DFT results

* ZnP4 (P41212, tetragonal), Ge_P defect, 8b lattice site, (x, y, z) = (0.07, 0.68, 0.8), growth limit where this defect forms most easily: r2SCAN with HSE06 band edges defect formation energy at the valence band maximum (q = 0) 1.27 eV, defect formation energy at the valence band maximum (q = -1) 1.28 eV
* ordered Zr0.75Ti0.25O2 (I-42m, tetragonal), Zr_i defect, Δμ at the growth limit of lowest defect ΔHf: r2SCAN with HSE06 band edges (remark: further charges may be stable) defect formation energy at the valence band maximum (q = +4) -10.68 eV, defect formation energy at the valence band maximum (q = +3) -6.91 eV
* SrLaSbTe (R3m), La on Sr's site, in the growth that favours it most: r2SCAN+rVV10 with HSE06 band edges defect formation energy at the valence band maximum (q = +1) -0.92 eV, defect formation energy at the valence band maximum (q = 0) -0.02 eV
* TeO2 (Fdd2, orthorhombic), S_O defect, Δμ at the growth limit of lowest defect ΔHf: r2SCAN with HSE06 band edges (remark: further charges may be stable) defect formation energy at the valence band maximum (q = +4) -3.92 eV, defect formation energy at the valence band maximum (q = +2) -0.29 eV, defect formation energy at the valence band maximum (q = +1) 1.32 eV, defect formation energy at the valence band maximum (q = 0) 2.15 eV
* MgZnSe2 (Pmn21), interstitial Mg, in the growth that favours it most: r2SCAN+rVV10 with HSE06 band edges (remark: further charges may be stable) defect formation energy at the valence band maximum (q = +2) -1.55 eV
* CrMnK3O8 (R3m, rhombohedral), F_O defect, 3a position, fractional coordinates 0, 0, 0.87, equilibrated with the crystal's decomposition phases: r2SCAN with HSE06 band edges (remark: further charges may be stable) defect formation energy at the valence band maximum (q = +1) -0.90 eV, defect formation energy at the valence band maximum (q = 0) 0.10 eV
* pyrite-type PtP2, N_P defect, Δμ at the growth limit of lowest defect ΔHf: r2SCAN with HSE06 band edges defect formation energy at the valence band maximum (q = 0) 2.41 eV
* cuprite-type Ag2O, Li_Ag defect, at the chemical potentials of the host's decomposition phases: r2SCAN with HSE06 band edges defect formation energy at the valence band maximum (q = 0) 0.47 eV
* ZnAs2O4 (P21/c), As on Zn's site, in the growth that favours it most: r2SCAN+rVV10 with HSE06 band edges (remark: further charges may be stable) defect formation energy at the valence band maximum (q = +1) -0.63 eV, defect formation energy at the valence band maximum (q = 0) 2.38 eV, defect formation energy at the valence band maximum (q = -1) 5.71 eV
* ordered ZnSe0.5S0.5 (P-4m2, tetragonal), S_Se defect, Δμ at the growth limit of lowest defect ΔHf: r2SCAN with HSE06 band edges defect formation energy at the valence band maximum (q = 0) -0.05 eV
* ordered ZnTe0.5S0.5 (Cm, monoclinic), V_S defect, at (0.92, 0, 0.28) on Wyckoff site 2a, growth optimized to form this defect: r2SCAN with HSE06 band edges (remark: further charges may be stable) defect formation energy at the valence band maximum (q = +2) 0.14 eV, defect formation energy at the valence band maximum (q = 0) 1.86 eV, defect formation energy at the valence band maximum (q = -1) 3.44 eV, defect formation energy at the valence band maximum (q = -2) 4.82 eV, defect formation energy at the valence band maximum (q = -3) 7.61 eV
* AlZn2AgSe4 (I-42m, tetragonal), V_Se defect, Δμ at the growth limit of lowest defect ΔHf: r2SCAN with HSE06 band edges defect formation energy at the valence band maximum (q = +2) 0.70 eV, defect formation energy at the valence band maximum (q = +1) 2.46 eV, defect formation energy at the valence band maximum (q = 0) 2.35 eV, defect formation energy at the valence band maximum (q = -1) 4.61 eV, defect formation energy at the valence band maximum (q = -2) 7.07 eV
* MgGeAs2 (I-42d, tetragonal), V_As defect, Δμ at the growth limit of lowest defect ΔHf: r2SCAN with HSE06 band edges defect formation energy at the valence band maximum (q = +3) 2.18 eV, defect formation energy at the valence band maximum (q = +2) 2.08 eV, defect formation energy at the valence band maximum (q = +1) 1.96 eV, defect formation energy at the valence band maximum (q = 0) 2.31 eV, defect formation energy at the valence band maximum (q = -1) 2.88 eV, defect formation energy at the valence band maximum (q = -2) 4.64 eV
* ZrCu2Te3 (C2/m, monoclinic), Sb_Te defect, 4i site, fractional coordinates 0.25, 0, 0.22, growth regime where this defect forms most readily: r2SCAN+rVV10 with HSE06 band edges defect formation energy at the valence band maximum (q = 0) 0.65 eV, defect formation energy at the valence band maximum (q = -1) 0.67 eV
* ordered Hf0.5Ti0.5O2 (I41/a, tetragonal), V_Hf defect, Δμ at the growth limit of lowest defect ΔHf: r2SCAN with HSE06 band edges defect formation energy at the valence band maximum (q = -3) 11.38 eV, defect formation energy at the valence band maximum (q = -4) 12.72 eV
* CuYBaSe3 (Cmcm, orthorhombic), K_Ba defect, Δμ at the growth limit of lowest defect ΔHf: r2SCAN+rVV10 with HSE06 band edges defect formation energy at the valence band maximum (q = 0) 0.47 eV, defect formation energy at the valence band maximum (q = -1) 0.51 eV
* ordered Ga0.2Al0.8Sb (Imm2, orthorhombic), Mn_Ga defect, Δμ at the growth limit of lowest defect ΔHf: r2SCAN+rVV10 with HSE06 band edges (remark: further charges may be stable) defect formation energy at the valence band maximum (q = -1) 1.22 eV, defect formation energy at the valence band maximum (q = -2) 3.36 eV
* Al3AgAs2Se2 (P-4m2, tetragonal), O_As defect, Δμ at the growth limit of lowest defect ΔHf: r2SCAN with HSE06 band edges defect formation energy at the valence band maximum (q = +1) 2.03 eV, defect formation energy at the valence band maximum (q = 0) 3.23 eV, defect formation energy at the valence band maximum (q = -1) 4.53 eV
* Ag2BeSnSe4 (I-42m), Ag vacancy, in the growth that favours it most: r2SCAN+rVV10 with HSE06 band edges defect formation energy at the valence band maximum (q = 0) 0.59 eV, defect formation energy at the valence band maximum (q = -1) 0.64 eV
* ordered Ga1.5Al0.5O3 (R-3, rhombohedral), H_i defect, Δμ at the growth limit of lowest defect ΔHf: r2SCAN with HSE06 band edges defect formation energy at the valence band maximum (q = +1) -1.92 eV, defect formation energy at the valence band maximum (q = -1) 7.86 eV
* HfSe3 (P21/m, monoclinic), P_Se defect, 2e site at (0.61, 0.25, 0.83), most favorable growth conditions for the defect: r2SCAN+rVV10 with HSE06 band edges defect formation energy at the valence band maximum (q = 0) 1.60 eV, defect formation energy at the valence band maximum (q = -1) 2.03 eV
* BaCaGa4O8 (Imm2), Ho on Ca's site, in the growth that favours it most: r2SCAN with HSE06 band edges defect formation energy at the valence band maximum (q = +1) -3.30 eV, defect formation energy at the valence band maximum (q = 0) 1.58 eV, defect formation energy at the valence band maximum (q = -1) 7.10 eV
* ordered Hf0.5Zr0.5O2 (P21, monoclinic), Hf_i defect, Δμ at the growth limit of lowest defect ΔHf: r2SCAN with HSE06 band edges (remark: further charges may be stable) defect formation energy at the valence band maximum (q = +4) -9.53 eV, defect formation energy at the valence band maximum (q = +3) -6.07 eV
* HfScCuS4 (Imma, orthorhombic), Mg_Cu defect, Δμ at the growth limit of lowest defect ΔHf: r2SCAN with HSE06 band edges (remark: further charges may be stable) defect formation energy at the valence band maximum (q = +1) -0.81 eV, defect formation energy at the valence band maximum (q = 0) 0.09 eV
* Mo2ScCsO8 (P-3m1, trigonal), Tb_Sc defect, Δμ at the growth limit of lowest defect ΔHf: r2SCAN with HSE06 band edges defect formation energy at the valence band maximum (q = 0) 0.42 eV
* RhSr2SbO6 (P21/c, monoclinic), V_Sb defect, Δμ at the growth limit of lowest defect ΔHf: r2SCAN with HSE06 band edges defect formation energy at the valence band maximum (q = -5) 11.46 eV
* Mg2P2Se6 (R-3), As on Se's site, in the growth that favours it most: r2SCAN+rVV10 with HSE06 band edges defect formation energy at the valence band maximum (q = +2) 1.28 eV, defect formation energy at the valence band maximum (q = +1) 1.13 eV, defect formation energy at the valence band maximum (q = 0) 1.54 eV, defect formation energy at the valence band maximum (q = -1) 2.74 eV
* Ga4BaO7 (Pmn21, orthorhombic), Sn_Ga defect, 4b lattice site, (x, y, z) = (0.12, 0.68, 0.5), growth limit where this defect forms most easily: r2SCAN with HSE06 band edges defect formation energy at the valence band maximum (q = +1) -2.18 eV, defect formation energy at the valence band maximum (q = -1) 5.47 eV
* Nb2Ba2O7 (Cmc21, orthorhombic), N_O defect, at (0, 0.15, 0.98) on Wyckoff site 4a, growth optimized to form this defect: r2SCAN with HSE06 band edges defect formation energy at the valence band maximum (q = 0) 2.50 eV, defect formation energy at the valence band maximum (q = -1) 4.41 eV
* CdZn3Se4 (Amm2), Se on Zn's site, site 4e at 0.5 0.25 0.25, in the growth that favours it most: r2SCAN+rVV10 with HSE06 band edges (remark: further charges may be stable) defect formation energy at the valence band maximum (q = +2) 0.98 eV, defect formation energy at the valence band maximum (q = +1) 1.08 eV, defect formation energy at the valence band maximum (q = 0) 1.49 eV, defect formation energy at the valence band maximum (q = -1) 3.11 eV, defect formation energy at the valence band maximum (q = -2) 4.63 eV
* Tb2S3 (Pnma, orthorhombic), N_S defect, Wyckoff position 4c at (0.12, 0.25, 0.94), growth conditions giving the defect its lowest formation energy: r2SCAN with HSE06 band edges defect formation energy at the valence band maximum (q = +1) 1.11 eV, defect formation energy at the valence band maximum (q = -1) 2.81 eV
* MgSe2O5 (Pbcn, orthorhombic), Li_i defect, Δμ at the growth limit of lowest defect ΔHf: r2SCAN with HSE06 band edges (remark: further charges may be stable) defect formation energy at the valence band maximum (q = +1) -0.67 eV, defect formation energy at the valence band maximum (q = 0) 2.19 eV